* Zr3Al3C5 [P63/mmc]: PBEsol volume of the conventional unit cell 264.3 Å³, number of formula units Z 2
* Ti₈Li₅O₁₆ [P4̄2m, #111]: r2SCAN volume of the conventional unit cell 274.0 Å³, number of formula units Z 1
* Zn2SnTe2Se2 [P2]: PBEsol+U volume of the conventional unit cell 194.2 Å³, number of formula units Z 1
* TaInO₃ [C2/m, #12]: HSE06 volume of the conventional unit cell (40 atoms) 700.4 Å³, volume per atom 17.51 Å³
* MoWTe₄ [P3̄m1, #164]: rev-vdW-DF2 volume of the conventional unit cell 307.7 Å³, number of formula units Z 2
* Co2IrPd2 [P63/mmc]: r2SCAN volume of the conventional unit cell 134.1 Å³, number of formula units Z 2
* ZrAg₃Cl₈ [C222, #21]: r²SCAN+rVV10 volume of the conventional unit cell 596.6 Å³, number of atoms in the cell 24
* TaHfC₂ [P4/mmm, #123]: SevenNet-l3i5 (machine-learned potential) volume of the conventional unit cell (Z = 1) 47.38 Å³, volume per atom 11.85 Å³
* PdCaO₃ [P6₃mc, #186]: PBEsol volume of the conventional unit cell 132.8 Å³, number of formula units Z 2
* Ni₃Mg₂O₆ [C2/m, #12]: r2SCAN volume of the conventional unit cell (Z = 2) 211.4 Å³
* Be₈MgC₃N₂ [P3̄m1, #164]: r²SCAN+rVV10 volume of the conventional unit cell 98.42 Å³, number of atoms in the cell 14
* langasite-type TaAl₃Sr₃Si₂O₁₄: r2SCAN volume of the conventional unit cell (Z = 1) 293.9 Å³, volume per atom 12.78 Å³
* germanium [I4/mmm, #139]: GFN1-xTB (tight binding) volume of the conventional unit cell (8 atoms) 204.1 Å³, volume per atom 25.51 Å³
* InB₂As₂P [P3m1, #156]: PET-OMat-S (machine-learned potential) volume of the conventional unit cell 211.3 Å³, number of atoms in the cell 12
* Zn₂Ag₂SiO₅ [P2₁/c, #14]: r2SCAN volume of the conventional unit cell (Z = 4) 578.0 Å³, volume per atom 14.45 Å³
* Ga2GeO5 [Pnnm]: r²SCAN+rVV10 volume of the conventional unit cell (Z = 4) 389.8 Å³, volume per atom 12.18 Å³
* CdCrSn [P4/nmm]: r²SCAN+rVV10 volume of the conventional unit cell 126.6 Å³, number of atoms in the cell 6
* Rh₄Nd₃Ge₁₃ [Pm3̄n, #223]: r2SCAN volume of the conventional unit cell 746.0 Å³, number of formula units Z 2, volume per atom 18.65 Å³
* Ga₆Fe₁₇Sc₆Sb [Fm3̄m, #225]: r2SCAN volume of the conventional unit cell (120 atoms) 1794 Å³, volume per atom 14.95 Å³
* Cu₃Ti [Pm3̄m, #221]: LDA (remark: doubtful) volume of the conventional unit cell (4 atoms) 49.45 Å³
* Sn₂GeSiO₈ [Pmmm, #47]: MACE-MPA-0 (machine-learned potential) volume of the conventional unit cell (12 atoms) 129.8 Å³, volume per atom 10.81 Å³
* yttrium orthoaluminate [Pnma, #62]: PBEsol volume of the conventional unit cell (20 atoms) 202.6 Å³
* FeCu₄Si₂S₇ [C2, #5]: r2SCAN (remark: not the ground state) volume of the conventional unit cell (28 atoms) 493.9 Å³, volume per atom 17.64 Å³
* Zn₃MgO₄ [Cm, #8]: rigid-ion Morse (force field) volume of the conventional unit cell 187.8 Å³, number of formula units Z 2
* D024 Pd₃Ti [P6₃/mmc, #194]: r2SCAN volume of the conventional unit cell 236.1 Å³, number of formula units Z 4, volume per atom 14.76 Å³
* strontium peroxide [Immm, #71]: r2SCAN volume of the conventional unit cell (Z = 2) 91.26 Å³, volume per atom 15.21 Å³
* CSi₃ [P3̄m1, #164]: SCAN volume of the conventional unit cell (8 atoms) 117.4 Å³, volume per atom 14.68 Å³
* HfZr₃Se₈ [P4̄m2, #115]: SevenNet-l3i5 (machine-learned potential) volume of the conventional unit cell 291.5 Å³, number of formula units Z 1
* cubic titanium(IV) sulfide: r2SCAN volume of the conventional unit cell (48 atoms) 943.8 Å³
* AgRu₄MoNb₂ [P4/mmm, #123]: BEEF-vdW volume of the conventional unit cell (8 atoms) 125.8 Å³
* Be₂SrBa₃O₆ [P3̄m1, #164]: r2SCAN volume of the conventional unit cell 208.1 Å³, number of formula units Z 1, volume per atom 17.34 Å³
* Al₂NiPt [Fm3̄m, #225]: PBEsol volume of the conventional unit cell (16 atoms) 209.8 Å³